First-principles data

We ran vdW-DF3-opt2 on alpha-Na₂MoO₄ and found that its cell volume V (Z = 8) is 750.4 Å³ and its volume per atom is 13.40 Å³.
We ran PET-OMat-S (machine-learned potential) on Cu₂GeS₃ in Cmc2₁ and found that its cell volume V (Z = 4) is 450.3 Å³ and its volume per atom is 18.76 Å³.
We ran r²SCAN on La₃CuGa in P2₁/m and found that its cell volume V (10 atoms) is 282.0 Å³ and its volume per atom is 28.20 Å³.
We ran HSE06 on Ac₂CrAlO₆ in P4/mmm (remark: not the ground state) and found that its cell volume V is 117.6 Å³ and its number of atoms in the cell is 10.
When AuSnSb in F4̄3m is calculated with vdW-DF-cx, the cell volume V (Z = 4) is 317.4 Å³.
We ran r²SCAN on ScNi₄P₂ in P4₂/mnm and found that its cell volume V is 168.3 Å³, its number of atoms in the cell is 14 and its volume per atom is 12.02 Å³.
When Cs2ZnPdF6 in Fm-3m is calculated with r²SCAN, the cell volume V (40 atoms) is 634.8 Å³.
When CuAu2Sn4 in P-1 is calculated with r²SCAN, the cell volume V (7 atoms) is 157.7 Å³ and the volume per atom is 22.53 Å³.
We ran PBEsol on Mg₃InN₃ in P6₃/mmc and found that its cell volume V is 203.4 Å³ and its number of atoms in the cell is 14.
We ran r²SCAN on KAg9Zn2 in I41/amd and found that its cell volume V is 917.8 Å³ and its number of atoms in the cell is 48.
When MgAl₂O₄ in Cmcm is calculated with rigid-ion Morse (force field), the cell volume V is 238.2 Å³ and the number of atoms in the cell is 28.
We ran r²SCAN on YScAl₄N₆ in Pm and found that its cell volume V is 127.1 Å³ and its number of atoms in the cell is 12.
We ran revTPSS on RaSnF₆ in R3̄ and found that its cell volume V (hexagonal axes, Z = 3) is 374.1 Å³.
When ScHO₂ in R3̄m is calculated with r2SCAN+D3(BJ), the cell volume V (hexagonal axes) is 120.0 Å³, the number of atoms in the cell is 12 and the volume per atom is 9.996 Å³.
When CdZnO2 in P3m1 is calculated with r²SCAN, the cell volume V is 56.22 Å³ and the number of atoms in the cell is 4.
When Cd₃Zn₄S₃Se₄ in R3m is calculated with MACE-MPA-0 (machine-learned potential), the cell volume V (hexagonal axes, 42 atoms) is 838.2 Å³ and the volume per atom is 19.96 Å³.
We ran r2SCAN+rVV10 on rhombohedral CrCl₃ and found that its cell volume V (hexagonal axes, Z = 6) is 530.2 Å³.
We ran OFR2 on HfMnIr₂ in Fm3̄m and found that its cell volume V (16 atoms) is 248.5 Å³ and its volume per atom is 15.53 Å³.
When BaTiS₃ in P6₃mc is calculated with r2SCAN+rVV10, the cell volume V (Z = 2) is 229.5 Å³ and the volume per atom is 22.95 Å³.
We ran r²SCAN on GaAl₄N₅ in I4̄ and found that its cell volume V is 212.1 Å³, its number of formula units Z is 2 and its volume per atom is 10.61 Å³.
When W₂Mo₄RuIr in Pmmm is calculated with LDA, the cell volume V (Z = 1) is 119.5 Å³ and the volume per atom is 14.94 Å³.
We ran LDA on SnSO4 in Pnma and found that its cell volume V is 315.3 Å³ and its number of atoms in the cell is 24.
When Ge2Sc2STe4 in Cm is calculated with LDA, the cell volume V is 472.6 Å³, the number of formula units Z is 2 and the volume per atom is 26.26 Å³.
When PdS in P4₂/mmc is calculated with TM, the cell volume V (4 atoms) is 74.08 Å³ and the volume per atom is 18.52 Å³.
We ran r2SCAN+rVV10 on SnGeSiS₆ in P1̄ and found that its cell volume V is 412.0 Å³, its number of atoms in the cell is 18 and its volume per atom is 22.89 Å³.
When LiLu₅Ti₂O₁₂ in P1̄ is calculated with r2SCANh, the cell volume V is 457.6 Å³, the number of formula units Z is 2 and the volume per atom is 11.44 Å³.
We ran MS-PBEl on zinc-blende ZnS in F4̄3m and found that its cell volume V is 161.4 Å³ and its number of formula units Z is 4.
When W₂MoGe₃Si₃ in I4mm is calculated with PET-MAD-S 1.6 (machine-learned potential), the cell volume V is 255.0 Å³ and the number of formula units Z is 2.
We ran MACE-MPA-0 (machine-learned potential) on ScInN₂ in Cm and found that its cell volume V is 294.0 Å³ and its number of atoms in the cell is 24.
When MgGa2S4 in I-4 is calculated with r²SCAN, the cell volume V is 311.1 Å³ and the number of formula units Z is 2.
We ran PBEsol on Ba2CaRuSe6 in I4/m and found that its cell volume V (20 atoms) is 532.8 Å³ and its volume per atom is 26.64 Å³.
We ran PBEsol on Sr₃Ca₃SnS₈ in R3̄m and found that its cell volume V (hexagonal axes, Z = 3) is 1149 Å³.